DFT results

Sn4Se7S (R3m)
functional: SCAN+rVV10
volume of the conventional unit cell (hexagonal axes): 950.9 Å³
number of formula units Z: 3
volume per atom: 26.41 Å³